Simulation summary

According to r2SCAN+rVV10, Ba4Sb3 in I-43d has an EFG Vzz (Ba) of -5.68 ×10²¹ V/m², a quadrupole asymmetry parameter for barium of 0.00, a size of the Ba NMR quadrupolar coupling CQ of 32.4 MHz, a highest ν_NQR(Ba) of 16.2 MHz, an EFG Vzz (Sb) of 2.17 ×10²¹ V/m² and a quadrupole asymmetry parameter for antimony of 0.00. According to DFT (r2SCAN), YAg2ScO4 in P-3m1 has an EFG Vzz (Ag) of -20.0 ×10²¹ V/m², a quadrupole asymmetry parameter for silver of 0.00, an EFG Vzz (Y) of 7.41 ×10²¹ V/m², a quadrupole asymmetry parameter for yttrium of 0.00, an EFG Vzz (Sc) of 5.19 ×10²¹ V/m² and a quadrupole asymmetry parameter for scandium of 0.00. At the r2SCAN+U level, AgPbPuCl6 in P42nm shows an EFG Vzz (Ag) of -0.83 ×10²¹ V/m², a quadrupole asymmetry parameter for silver of 0.25, an EFG Vzz (Pb) of 5.56 ×10²¹ V/m² and a quadrupole asymmetry parameter for lead of 0.54. According to r2SCAN+U, Bi2MnF11 in C2/c has an EFG Vzz (Bi) of -5.70 ×10²¹ V/m², a quadrupole asymmetry parameter for bismuth of 0.79, a size of the Bi NMR quadrupolar coupling CQ of 58.1 MHz, a highest ν_NQR(Bi) of 9.18 MHz, an EFG Vzz (Mn) of 3.30 ×10²¹ V/m² and a quadrupole asymmetry parameter for manganese of 0.16. According to r2SCAN+rVV10, Bi2O2Se (bismuth oxyselenide) in C2/c has an EFG Vzz (Bi) of -26.4 ×10²¹ V/m², a quadrupole asymmetry parameter for bismuth of 0.35, a size of the Bi NMR quadrupolar coupling CQ of 270 MHz, a highest ν_NQR(Bi) of 44.5 MHz, an EFG Vzz (O) of -5.82 ×10²¹ V/m² and a quadrupole asymmetry parameter for oxygen of 0.32. According to r2SCAN+rVV10, Sr2RhBiN in P4/mmm has an EFG Vzz (Bi) of 59.5 ×10²¹ V/m², a quadrupole asymmetry parameter for bismuth of 0.00, a size of the Bi NMR quadrupolar coupling CQ of 607 MHz, a highest ν_NQR(Bi) of 101 MHz, an EFG Vzz (N) of -5.69 ×10²¹ V/m² and a quadrupole asymmetry parameter for nitrogen of 0.00. At the DFT (r2SCAN) level, TiTa4B6 in Cmmm shows an EFG Vzz (Ti) of -1.95 ×10²¹ V/m², a quadrupole asymmetry parameter for titanium of 0.90, a size of the Ti NMR quadrupolar coupling CQ of 11.7 MHz and a highest ν_NQR(Ti) of 2.28 MHz. According to DFT (r2SCAN), Sr2Pd4GeSi3 in P-4m2 has an EFG Vzz (Sr) of 1.63 ×10²¹ V/m², a quadrupole asymmetry parameter for strontium of 0.25, a size of the Sr NMR quadrupolar coupling CQ of 12.0 MHz, a highest ν_NQR(Sr) of 1.99 MHz, an EFG Vzz (Ge) of -10.9 ×10²¹ V/m² and a quadrupole asymmetry parameter for germanium of 0.00. According to r2SCAN+rVV10, RhGeS3 in P2_1/m has an EFG Vzz (Rh) of 3.52 ×10²¹ V/m², a quadrupole asymmetry parameter for rhodium of 0.28, an EFG Vzz (Ge) of -2.98 ×10²¹ V/m², a quadrupole asymmetry parameter for germanium of 0.39, a size of the Ge NMR quadrupolar coupling CQ of 14.1 MHz and a highest ν_NQR(Ge) of 2.32 MHz. According to r2SCAN+U, SrMnNpO5 in P-1 has an EFG Vzz (Sr) of 7.07 ×10²¹ V/m², a quadrupole asymmetry parameter for strontium of 0.55, a size of the Sr NMR quadrupolar coupling CQ of 52.2 MHz, a highest ν_NQR(Sr) of 8.48 MHz, an EFG Vzz (Mn) of -4.72 ×10²¹ V/m² and a quadrupole asymmetry parameter for manganese of 0.88. According to r2SCAN+U, Co2InSnO6 in R3 has an EFG Vzz (In) of 5.56 ×10²¹ V/m², a quadrupole asymmetry parameter for indium of 0.00, a size of the In NMR quadrupolar coupling CQ of 104 MHz, a highest ν_NQR(In) of 17.3 MHz, an EFG Vzz (Sn) of 4.98 ×10²¹ V/m² and a quadrupole asymmetry parameter for tin of 0.00. According to DFT (r2SCAN), RhNb3Se6 in P6_322 has an EFG Vzz (Rh) of -1.21 ×10²¹ V/m², a quadrupole asymmetry parameter for rhodium of 0.00, an EFG Vzz (Se) of 13.8 ×10²¹ V/m² and a quadrupole asymmetry parameter for selenium of 0.24. At the DFT (r2SCAN) level, Fe2As3S in Pm shows an EFG Vzz (S) of 5.35 ×10²¹ V/m², a quadrupole asymmetry parameter for sulfur of 0.56, a size of the S NMR quadrupolar coupling CQ of 8.98 MHz and a highest ν_NQR(S) of 4.72 MHz. At the DFT (r2SCAN) level, SrPtGeSi2 in I4mm shows an EFG Vzz (Sr) of 1.38 ×10²¹ V/m², a quadrupole asymmetry parameter for strontium of 0.00, a size of the Sr NMR quadrupolar coupling CQ of 10.1 MHz, a highest ν_NQR(Sr) of 1.69 MHz, an EFG Vzz (Ge) of -6.66 ×10²¹ V/m² and a quadrupole asymmetry parameter for germanium of 0.00. According to DFT (r2SCAN), Sr2Ir3 in Cmce has an EFG Vzz (Sr) of -6.39 ×10²¹ V/m², a quadrupole asymmetry parameter for strontium of 0.30, a size of the Sr NMR quadrupolar coupling CQ of 47.1 MHz and a highest ν_NQR(Sr) of 7.79 MHz. At the DFT (r2SCAN) level, Sr2PdAl2 in C2/c shows an EFG Vzz (Sr) of 6.12 ×10²¹ V/m², a quadrupole asymmetry parameter for strontium of 0.96, a size of the Sr NMR quadrupolar coupling CQ of 45.1 MHz, a highest ν_NQR(Sr) of 6.93 MHz, an EFG Vzz (Pd) of 7.49 ×10²¹ V/m² and a quadrupole asymmetry parameter for palladium of 0.91.